First-principles data

At the DFT-r2SCAN level, SrLa2Ag2 in P4/mbm shows an energy above hull (E_hull) of 69 meV/atom, a cohesion energy of 3.23 eV per atom, a N(EF) of 1.28 per eV per atom, an unrenormalized Sommerfeld coefficient γ0 of 15.05 mJ/(mol K²) and a ρ of 6.10 g/cm³.

At the DFT-r2SCAN level, YZrPb in P4/nmm shows an energy above hull (E_hull) of 0.0 meV/atom, a cohesion energy of 4.78 eV per atom, a N(EF) of 0.60 per eV per atom, an unrenormalized Sommerfeld coefficient γ0 of 4.26 mJ/(mol K²), a ρ of 7.96 g/cm³ and a SOC-corrected formation energy of -0.586 eV per atom.